Computed values

r2SCAN+U+rVV10 run on tetragonal AgBr4FeTl (space group No. 82) finished: energy above hull = 122 meV/atom, density = 4.97 g/cm³, formation energy with spin-orbit coupling = -0.622 eV/atom
r2SCAN+rVV10 run on monoclinic BiSe2 (space group No. 12) finished: energy above hull = 15 meV/atom, cohesive energy = 3.00 eV/atom, density = 7.30 g/cm³, formation energy with spin-orbit coupling = -0.269 eV/atom
DFT-r2SCAN run on PrBS3 (space group Pna21) (remark: 4f levels left out) finished: energy above hull = 0.0 meV/atom, density = 3.95 g/cm³
r2SCAN+rVV10 run on orthorhombic AtBr3K4 (space group No. 65) finished: energy above hull = 16 meV/atom, density = 3.33 g/cm³, formation energy with spin-orbit coupling = -1.809 eV/atom
r2SCAN+rVV10 run on monoclinic CsGaS4Sn (space group No. 11) finished: energy above hull = 71 meV/atom, cohesive energy = 3.68 eV/atom, density = 3.68 g/cm³, formation energy with spin-orbit coupling = -0.885 eV/atom; vs measured: CsGaS4Sn (β, cubic): density 3.747 g/cm³ (calculated from X-ray cell)
DFT-r2SCAN run on monoclinic IrNd3O7 (space group No. 14) (remark: 4f levels left out) finished: energy above hull = 0.0 meV/atom, density = 7.96 g/cm³, net moment without 4f moments = 0.00 μB per formula unit, formation energy with spin-orbit coupling = -2.812 eV/atom
r2SCAN+rVV10 run on hexagonal FrCmTe2 (space group No. 194) finished: energy above hull = 0.0 meV/atom, density = 7.34 g/cm³, net moment = 0.00 μB per formula unit, formation energy with spin-orbit coupling = -1.525 eV/atom
r2SCAN+rVV10 run on tetragonal CdRb2SiTe4 (space group No. 121) finished: energy above hull = 0.0 meV/atom, cohesive energy = 2.98 eV/atom, density = 4.94 g/cm³, formation energy with spin-orbit coupling = -0.748 eV/atom
DFT-r2SCAN run on trigonal CaP2Rh2 (space group No. 154) finished: energy above hull = 0.0 meV/atom, cohesive energy = 5.05 eV/atom, density = 5.80 g/cm³
r2SCAN+U run on PbNi2GeO6 (space group R3) finished: energy above hull = 65 meV/atom, density = 7.66 g/cm³, formation energy with spin-orbit coupling = -1.340 eV/atom
r2SCAN+rVV10 run on trigonal Mn3Si2Te6 (space group No. 163) finished: energy above hull = 3 meV/atom, cohesive energy = 3.54 eV/atom, density = 5.44 g/cm³, formation energy with spin-orbit coupling = -0.343 eV/atom
r2SCAN+rVV10 run on triclinic C10H8MnN14 (space group No. 2) finished: energy above hull = 376 meV/atom, cohesive energy = 4.85 eV/atom, density = 1.73 g/cm³